DFT results

Formula	Symmetry	Case	Method	Remark	Result
Nb	Fm-3m	-	PBEsol	-	density of states within about 0.2 eV of the Fermi level 1.525 states/eV per atom; mean Fermi velocity 5.012 10⁵ m/s
AlCo$_{2}$Nb	P4/mmm	-	PBEsol	-	density of states within about 0.2 eV of the Fermi level 0.723 states/eV per atom; mean Fermi velocity 3.836 10⁵ m/s; shear modulus (Hill average) 100.2 GPa; Young's modulus (Hill average) 259.4 GPa; elastic constant C11 334.8 GPa; elastic constant C12 135.7 GPa
Rh$_{2}$AgRu	P3m1	on the lattice of RuAgCu2	PBEsol	-	density of states within about 0.2 eV of the Fermi level 1.234 states/eV per atom; mean Fermi velocity 3.284 10⁵ m/s; Drude plasma energy (mean over directions) 6.301 eV; Drude plasma energy (in the basal plane) 6.899 eV; Drude plasma energy (along c) 4.891 eV; resistivity times mean free path, ρλ (mean over directions) 5.958 10⁻¹⁶ Ω m²
W$_{2}$Ge$_{3}$	I4/mmm	-	LAK	-	density of states within about 0.2 eV of the Fermi level 0.472 states/eV per atom
CuZnN	F-43m	-	r2SCAN	-	density of states within about 0.2 eV of the Fermi level 0.121 states/eV per atom
Ga	Cmce	-0.5% uniaxial strain along [100]	revPBE+D3(BJ)	-	density of states within about 0.2 eV of the Fermi level 0.195 states/eV per atom; mean Fermi velocity 8.008 10⁵ m/s; energy relative to the unstrained cell -0.023 meV/atom; uniaxial stress, positive in tension -0.126 GPa
WZrN	P4/nmm	-	LDA	-	density of states within about 0.2 eV of the Fermi level 0.874 states/eV per atom
CsCl-type MgPd	-	-	LDA	-	density of states within about 0.2 eV of the Fermi level 0.427 states/eV per atom; Drude plasma energy (mean over directions) 7.629 eV; resistivity times mean free path, ρλ (mean over directions) 8.011 10⁻¹⁶ Ω m²
Ru$_{2}$CaP$_{2}$	I4/mmm	on the lattice of CaRu2As2	PBEsol	-	density of states within about 0.2 eV of the Fermi level 0.275 states/eV per atom
TaMoC$_{2}$	P$\bar{3}$m1	-	r2SCAN	-	density of states within about 0.2 eV of the Fermi level 0.560 states/eV per atom; mean Fermi velocity 4.000 10⁵ m/s
NiAgCu2	P4/mmm	-	r2SCAN	-	density of states within about 0.2 eV of the Fermi level 0.479 states/eV per atom; mean Fermi velocity 5.021 10⁵ m/s; shear modulus (Hill average) 49.58 GPa; Young's modulus (Hill average) 134.5 GPa; elastic constant C11 195.5 GPa; elastic constant C12 128.8 GPa
CuAgRuTi	I$\bar{4}$m2	-	RPBE	doubtful	density of states within about 0.2 eV of the Fermi level 0.435 states/eV per atom
φ-In$_{2}$Ag	I4/mcm	+0.5% biaxial strain in the (001) plane	PBEsol	-	density of states within about 0.2 eV of the Fermi level 0.402 states/eV per atom; Drude plasma energy (mean over directions) 8.111 eV; Drude plasma energy (in the basal plane) 8.197 eV; Drude plasma energy (along c) 7.936 eV; resistivity times mean free path, ρλ (mean over directions) 9.459 10⁻¹⁶ Ω m²; resistivity times mean free path, ρλ (in the basal plane) 9.421 10⁻¹⁶ Ω m²
Ti3CdN	Pm-3m	-	PBE	-	density of states within about 0.2 eV of the Fermi level 0.817 states/eV per atom
FeI$_{2}$	-	2D sheet, two layers, parallel, I over Fe	r2SCAN	-	density of states within about 0.2 eV of the Fermi level 0.892 states/eV per atom; spin polarisation near the Fermi level -100 %; largest spin moment on one atom 3.504 μB
Ga$_{6}$La	Pm$\bar{3}$m	-	LDA	doubtful	density of states within about 0.2 eV of the Fermi level 0.441 states/eV per atom